Calculated properties

formula	space group	system	method	remark	surface energy [J/m2]
IrO₂	P4₂/mnm	(001) facet, film thickness 4.7 Å	PBEsol	-	2.92
MgSc2Al	Fm-3m	(110) surface, 9.7 Å film	PBEsol	-	1.39
half-Heusler SnNiTi	-	(111) facet, spin-restricted	r2SCAN+rVV10	-	2.08
LuBa₂LiSi₂	P4̄m2	(001) facet	r2SCAN+rVV10	-	0.43
Al₂BeO₄	Fd3̄m	(211) facet	r2SCAN	-	2.10
Ta6N2H	P-31m	(11-21) surface	r2SCAN	-	2.26
Ni₂CaAs₂	I4/mmm	(114) facet, spin-restricted	r2SCAN+rVV10	-	1.08
chalcopyrite AlCuTe₂	-	(110) facet, film thickness 4.2 Å	PBE+D4	doubtful: it includes the strain energy of another functional's geometry	0.49
AlB2-type YB₂	-	(112̄0) facet	PBE	-	1.99
In₂Au	Fm3̄m	(100) facet	r2SCAN+rVV10	-	0.97
L12 AuCu₃	-	(111) facet, film thickness 6.4 Å	optB86b-vdW	doubtful: it includes the strain energy of another functional's geometry	1.47
ZnAl2Rh2O7	R3m	(0001) surface	r2SCAN	may be polar	1.90
CsPt4Zn2	P4/mmm	(001) surface	PBE	-	0.22
NaScS2	R-3m	(10-14) surface	r2SCAN	-	0.48
AlN	F4̄3m	(110) facet, film thickness 4.6 Å	LDA	-	2.70
AlB2-type ZrB₂	-	(112̄0) facet	r2SCAN+rVV10	-	3.85
GaAgCs₂Cl₆	P3̄m1	(112̄0) facet, film thickness 11.1 Å	PBE	-	0.12
ordered W₀.₅Mo₀.₅N	Pnnm	(100) facet, film thickness 7.4 Å	PBE	-	1.93
Ni₂P	Fm3̄m	(110) facet, spin-restricted	PBE	-	1.26
ordered Cd₀.₅Zn₀.₅Te	Cm	(010) facet, film thickness 8.8 Å	r2SCAN	-	0.27
Ti6AgAu	Pm-3	(100) surface	r2SCAN	-	2.11
Al₃Pt₂Nb	Pmc2₁	(110) facet, film thickness 3.7 Å	PBE	-	1.61
NiPrH₄	Cmcm	(010) facet, spin-restricted	r2SCAN	-	0.75
La₈Ca₃N₉H₂	C2/m	(401) facet	r2SCAN+rVV10	-	0.89
Nb12AlGe2Sb	Fm-3	(111) surface, another cut	PBEsol	-	2.02
ordered TaAs₀.₅P₀.₅	P6̄m2	(112̄0) facet, film thickness 6.6 Å	r2SCAN+SOC	doubtful: it includes the strain energy of another functional's geometry	2.34
MoSi2-type PdTi₂	I4/mmm	(001) facet	r2SCAN	-	1.96
NbTa₂N₃	P6̄2m	(101̄0) facet, film thickness 9.0 Å	optB88-vdW	doubtful: it includes the strain energy of another functional's geometry	3.55
B₂AsSb	R3m	(112̄0) facet, film thickness 5.3 Å	LDA	-	1.54
Sn₄PbSeTe₄	I4mm	(100) facet, film thickness 4.5 Å	PBE	-	0.14
Al₃CuAg	P3m1	(112̄0) facet, film thickness 4.2 Å	EAM (force field)	-	1.00
HgHf₂	I4/mmm	(001) facet, alternative termination	r2SCAN+rVV10	-	1.85